## wurtzite GaAs in P63mc
DFT-PBEsol results
unit cell volume (4 atoms): 90.66 Å³

## Hg3TeI4 in R3m
DFT-PBE results
unit cell volume (hexagonal axes, 24 atoms): 1535 Å³

## BaLaMg2Sn2 in P-3m1
DFT-r2SCAN results
unit cell volume: 187.6 Å³
number of formula units Z: 1
volume per atom: 31.26 Å³

## Ba8Ge2AsP in I4/mmm
mBEEF results
unit cell volume (24 atoms): 986.1 Å³
volume per atom: 41.09 Å³